Simulation summary

According to DFT-r2SCAN, the scandium gallium germanide Sc2GaGe (space group Amm2, no. 38) has a n(Sc 3d) per atom summed over filled states of 1.8, a mean energy of the filled scandium 3d states measured from the Fermi level of -1.59 eV, a n(Ga 4s) per atom summed over filled states of 1.2, a mean energy of the filled gallium 4s states measured from the Fermi level of -6.49 eV, a n(Ga 4p) per atom summed over filled states of 2.5 and a mean energy of the filled gallium 4p states measured from the Fermi level of -2.53 eV.
At the r²SCAN with HSE06 band edges level, O vacancy in WSb2O6 (space group P-1) (site 2i at 0.31 0.12 0.44) (remark: further charges may be stable) shows an E_ZPL (hole capture, initial charge 0) of 1.88 eV, a relaxation energy for hole capture in charge state 0 of 1.06 eV, a mean phonon energy ħω for hole capture at q = 0 of 37 meV, a classical nonradiative hole-trapping barrier (defect charge 0 before capture) of 0.16 eV, a vertical emission energy for radiative hole capture by the 0 state of 0.82 eV and a 300 K emission peak width (FWHM) for capture of a VBM hole by the 0 charge state of 0.59 eV.
According to DFT-r2SCAN, CaGeP2 (space group I-42d) has a DOS effective mass md* of the conduction band of 1.4 m_e, a conduction band effective density of states Nc at room temperature of 4e+19 cm⁻³, an energy of the next conduction band above the lowest one of 0.14 eV, an effective mass (holes) of 0.43 m_e, a hole DOS effective mass of 0.47 m_e and a valence band effective density of states Nv at room temperature of 8.1e+18 cm⁻³.
According to r²SCAN-L, PuNi3 intermetallic (space group Pm-3m, no. 221) (remark: doubtful) has a heat of formation of -0.14 eV atom⁻¹.
According to DFT-r2SCAN, BaSr3Ag2 intermetallic (space group C2/m, no. 12) has a cohesive energy (E_coh) of 2.38 eV atom⁻¹ and a ρ of 4.03 g/cm3.
At the DFT (LDA) level, Zr4CdGa intermetallic (space group I422, no. 97) shows a density of states N(E) averaged over approximately EF ± 0.2 eV of 1.142 states/eV per atom.
According to DFT-r2SCAN, La2Pd3PtSn4 intermetallic (space group P-4m2, no. 115) has a mean Bader atomic volume of lanthanum of 23.4 Å3, a mean Bader atomic volume of palladium of 22.6 Å3, a mean Bader atomic volume of platinum of 25.0 Å3 and a mean Bader atomic volume of tin of 22.0 Å3.
At the DFT-r2SCAN level, Sc3Pt4In4 intermetallic (space group Immm, no. 71) shows an imaginary part of the interband dielectric function at 0.5 eV of 62, an imaginary part of the interband dielectric function at 0.75 eV of 60, an imaginary part of the interband dielectric function at 1 eV of 49, an imaginary part of the interband dielectric function at 1.25 eV of 36, an imaginary part of the interband dielectric function at 1.5 eV of 31 and an imaginary part of the interband dielectric function at 2 eV of 18.